Calculated properties

## MgAlO(BO3) (Pmc2_1)
r2SCAN+U, scaled to measurement results
energy of Mn²⁺'s emission from r2SCAN+U: 1.54 eV

## strontium calcium oxide (SrCaO2) (P4/mmm)
r2SCAN+U, scaled to measurement results
energy of Mn²⁺'s emission from r2SCAN+U: 2.11 eV

## Mg3Al2Si3O12 (Ia-3d)
r2SCAN+U, scaled to measurement results
energy of Mn²⁺'s emission from r2SCAN+U: 2.13 eV

## Sr3AgAsO6 (R-3c)
r2SCAN+U, scaled to measurement results
remark: relaxed in a mixed state, so perhaps too high
energy of Mn²⁺'s emission from r2SCAN+U: 2.05 eV